KErSe₂ [No. 166] by r²SCAN+rVV10 => electron mass (in the ab plane) 0.44 m_e, electron mass (along c) 0.71 m_e
V2O3F [Cmcm] by r²SCAN+U => electron mass (along c) 1.7 m_e, electron mass (along a) 1.8 m_e, electron mass (along b) 2.1 m_e
Bi₃SbSe₃ [No. 11] by r²SCAN+rVV10 => electron mass (at 13° from [101]) 0.23 m_e, electron mass (across that direction) 0.21 m_e
NdGdZn₂As₂O₂ [No. 99] by r²SCAN => electron mass (in the ab plane) 0.21 m_e, electron mass (along c) 1.1 m_e